Computed values

Q: What does r²SCAN+rVV10 give for glassy SiBOxNy (Si:B = 91:9, O:N = 29:71) (remark: a learned potential made the glass)?
A: The longitudinal speed of sound is 9.26 km/s and the transverse speed of sound is 5.35 km/s.

Q: What does HSE give for Nb on Zr's site in SrZr4(PO4)6 (R-3) (site 6c at 0 0 0.36) (remark: further charges may be stable)?
A: The transition level above valence band (+1/0) is 3.83 eV, the transition level below conduction band (+1/0) is 2.59 eV, the transition level above valence band (0/-1) is 5.03 eV, the transition level below conduction band (0/-1) is 1.38 eV, the transition level above valence band (-1/-2) is 6.38 eV and the transition level below conduction band (-1/-2) is 0.03 eV.

Task: estimate the r²SCAN result for HfTi3Fe4Sb4 (Pm).
Answer: largest atomic moment 2.24 μB, magnetisation 0.00 T, size of the spin polarisation at Fermi level 4 % and lead of parallel spins over the best other order -53 meV per magnetic atom

Q: What does r²SCAN give for calcium gold gallium oxide (CaAuGaO4) (Pna21, #33)?
A: The volume is 12.7 Å³ per atom.

Task: estimate the MACE-MPA-0+D3(BJ) (machine-learned potential) result for NaTaOCl4 (C2/m, #12).
Answer: volume 22.6 Å³ per atom

Q: What does r²SCAN+rVV10 give for lutetium tin oxide (Lu2SnO4) (C2/c, #15)?
A: The density is 8.32 g/cm³, the energy above competing phases is 147 meV/atom and the cohesive energy is 6.51 eV/atom.

Task: estimate the r²SCAN with HSE06 band edges result for H in an interstitial position in PZT 50/50 (R3m, #160) (optimal growth conditions for forming the defect).
Answer: formation energy with Fermi level at valence band top (charge +1) -1.18 eV and formation energy with Fermi level at valence band top (charge -1) 5.07 eV

Task: estimate the r²SCAN+rVV10 with HSE06 band edges result for a vacant Cu site in AgCuCdSnSe4 (I-4, #82) (optimal growth conditions for forming the defect).
Answer: formation energy with Fermi level at valence band top (charge 0) 0.64 eV and formation energy with Fermi level at valence band top (charge -1) 0.67 eV

Task: estimate the DFT-LDA result for ScPd4Au (F-43m).
Answer: formation energy -0.47 eV per atom

In the lab, CuGaTe2 (I-42d) shows a formation enthalpy of -168.2 kJ/mol, or -0.4358 eV/atom.
Task: estimate the HSEsol result for chalcopyrite copper gallium telluride.
Answer: formation energy -0.40 eV per atom

Q: What does HSE give for Li2CdGeSe2Te2 (Fmm2, #42) (under biaxial strain of +1% in the (010) plane)?
A: The lowest optical phonon at the zone centre (negative if imaginary) is 45.23 cm⁻¹.

Q: What does r²SCAN give for Ca2LaZn9 intermetallic (R-3m, #166)?
A: The permittivity at 633 nm (ε1) is -18 and the permittivity at 633 nm (ε2) is 20.

Task: estimate the r²SCAN result for SrPt5 (P6/mmm).
Answer: unscreened plasma energy of free electrons 4.83 eV, least unscreened plasma energy over polarisations 4.51 eV, lowest plasmon 12.57 eV, plasmonic quality −ε1/ε2 at 633 nm 0.39, sunlight absorbed by an opaque piece 32 % and daylight through a 10 nm film 21 %

Task: estimate the r²SCAN+U result for Cr2V2OF6 (Fd-3m).
Answer: net magnetic moment 1.00 μB per atom

Task: estimate the r²SCAN result for CuAl3As2Se2 (P-4m2, #115) (gap: HSE06, wavelength: 1550, thickness: 500).
Answer: computed Kane energy of the transition across the least direct gap 0.00 eV

Q: What does r²SCAN give for zirconium aluminum silicide (Zr2AlSi2) (C2/c, #15)?
A: The resistivity times mean free path along worst axis is 18.6 ×10⁻¹⁶ Ω m².

Q: What does r²SCAN+rVV10 give for sodium lanthanum protactinium selenide (NaLa2PaSe6) (R3, #146)?
A: The energy above hull is 84 meV/atom, the cohesive energy is 5.14 eV/atom, the density is 5.42 g/cm³ and the formation energy with spin-orbit coupling is -1.878 eV/atom.

Q: What does r²SCAN give for yttrium nickel phosphide (YNiP2) (P4/nmm, #129)?
A: The absorption of a small sphere in water (400 to 700 nm) is 19 μm²/μm³ and the absorption of a small sphere in water (700 to 1350 nm) is 5.6 μm²/μm³.

Task: estimate the r²SCAN+U result for ilmenite nickel titanate (R-3, #148) (300 K).
Answer: lattice thermal conductivity 12 W/(m K), isotopically pure lattice thermal conductivity 12 W/(m K), lattice thermal conductivity in 100 nm grains 7.0 W/(m K), lattice thermal diffusivity 4.0 mm²/s, isochoric heat capacity 3.08 MJ/(m³ K) and heat capacity weighted anharmonic linewidth percent of frequency 2.0

Task: estimate the revPBE0 result for Cd4SSeTe2 (I-42m, #121).
Answer: bulk modulus 44 GPa

Task: estimate the r²SCAN result for Ba5Zn intermetallic (P4/mmm, #123).
Answer: cohesive energy 2.01 eV/atom and density 3.77 g/cm³

Q: What does HSE give for LaAc(AsO4)2 (I-4m2, #119)?
A: The computed least direct gap is 6.00 eV, the computed band gap with spin-orbit coupling is 5.88 eV and the computed least direct gap with spin-orbit coupling is 5.97 eV.

Task: estimate the HSE result for lithium ruthenium oxide (LiRu2O4) (Pnma, #62).
Answer: sizes of the largest moments within atomic spheres (Ru) 0.89 μB

Task: estimate the r²SCAN result for VMoPt14 intermetallic (P4/mmm, #123).
Answer: nearest neighbours (Mo–Pt) 2.73 Å, nearest neighbours (Pt–Pt) 2.73 Å and nearest neighbours (V–Pt) 2.73 Å

Q: What does r²SCAN give for YSc3 (Imm2)?
A: The reflectance (450 nm) is 57 %, the reflectance (550 nm) is 55 %, the reflectance (633 nm) is 54 % and the reflectance (650 nm) is 53 %.

Task: estimate the rVV10 result for ScPt2Ga4 (R-3m).
Answer: density of states within about 0.2 eV of the Fermi level 0.278 states/eV per atom

Measurements on ZrV2O7 (Pa-3) find a density of 3.0223 g/cm³ (cubic, ceramic, 300 K, XRD Rietveld refinement).
Q: What does r²SCAN give for cubic zirconium vanadate (Pa-3, #205)?
A: The energy above hull is 0.0 meV/atom, the cohesive energy is 6.38 eV/atom and the density is 2.86 g/cm³.

Q: What does r²SCAN+rVV10 with HSE06 band edges give for the aluminum nitride (0001)A [P63mc]/zinc orthostannate (101) [Imma] [spinel (111)] heterojunction?
A: The valence offset (film less substrate) is 1.36 eV and the conduction offset (film less substrate) is 4.19 eV.

Q: What does r²SCAN give for Ba2CaMgAl2F14 (C2/c, #15)?
A: The electron Frohlich coupling is 4.64, the electron polaron binding is 215 meV, the electron polaron mass is 1.7 m_e, the hole Frohlich coupling is 21.0 and the mean longitudinal polar phonon is 43 meV.

Task: estimate the r²SCAN+rVV10 result for a titanium (10-10) [P63/mmc]/Mg2NF (001) [I41/amd] stack.
Answer: shortest distance across 1.97 Å and interface dipole 1.78 eV

Q: What does r²SCAN give for BaSrTcO4 (I4mm)?
A: The electron density of states mass is 1.3 m_e, the effective density of conduction states at 300 K is 3.7e+19 per cm³, the distance to the next conduction band of its spin is 0.07 eV, the hole mass is 1.8 m_e, the hole density of states mass is 3.9 m_e and the effective density of valence states at 300 K is 1.9e+20 per cm³.

Task: estimate the r²SCAN result for Sr4InGa intermetallic (P-1, #2).
Answer: states at the Fermi level 0.44 per eV per atom